| compound | symmetry | functional | volume of the unit cell (Z = 4) [Å³] | volume per atom [Å³] |
|---|---|---|---|---|
| CsRbHgTe | P-43m | PET-OMAD-S (machine-learned potential) | 643.2 | 40.20 |